Simulation summary

Compound & Symmetry & Functional & Result \\
\hline
Bi$_{2}$O$_{3}$ & R$\bar{3}$ & r²SCAN & volume of the unit cell (hexagonal axes) 1671 Å³; number of atoms in the cell 90 \\
Zr$_{3}$Bi$_{2}$Sb & Cmcm & r2SCAN+rVV10 & unit cell volume (Z = 4) 587.3 Å³ \\
Mn$_{2}$AuIn & P4/mmm & MACE-MPA-0 (machine-learned potential) & unit cell volume 68.42 Å³; number of atoms in the cell 4 \\
TiC & P$\bar{6}$m2 & HISS & conventional cell volume 20.98 Å³; number of atoms in the cell 2 \\
Sb$_{2}$O$_{3}$ & P4$_{2}$/mcm & r²SCAN & cell volume V (Z = 2) 146.5 Å³ \\
ZrNi$_{6}$Zn & P$\bar{6}$m2 & PBEsol & unit cell volume (Z = 1) 94.64 Å³ \\
BaSr$_{2}$CaS$_{4}$ & P2/m & PET-MAD-S 1.6+D3(BJ) (machine-learned potential) & unit cell volume 220.2 Å³; number of atoms in the cell 8 \\
MgCdAl4O8 & F-43m & r²SCAN & cell volume V 559.9 Å³; number of formula units Z 4; volume per atom 9.999 Å³ \\
Cd$_{3}$Zn$_{2}$STe$_{4}$ & Imm2 & Stillinger-Weber (force field) & cell volume 595.3 Å³; number of formula units Z 2 \\
NbI$_{3}$Br & C2/m & HSE06+D3 & volume of the unit cell (20 atoms) 716.7 Å³; volume per atom 35.84 Å³ \\
Ac$_{2}$PH$_{2}$I & P$\bar{3}$m1 & r²SCAN & cell volume V (Z = 1) 144.8 Å³ \\
K$_{3}$PuSe$_{4}$ & P2/c & r2SCAN+rVV10 & cell volume (Z = 2) 505.1 Å³ \\
ScCoBC & Pmm2 & PBEsol & volume of the unit cell (24 atoms) 256.7 Å³ \\
Pb2Se3 & P-3m1 & optB86b-vdW & unit cell volume (5 atoms) 139.6 Å³ \\
La$_{3}$TiO$_{6}$ & P2$_{1}$/c & r2SCAN+U & volume of the unit cell 298.4 Å³; number of atoms in the cell 20 \\
Ca2Pt3Cu & R-3m & r²SCAN & unit cell volume (hexagonal axes, Z = 3) 324.4 Å³ \\